Calculated properties

## orthorhombic Ni₄MgPrH₄ (space group Pmn2₁, no. 31)
r2SCAN meta-GGA results
unit cell volume (20 atoms): 203.2 Å³
volume per atom: 10.16 Å³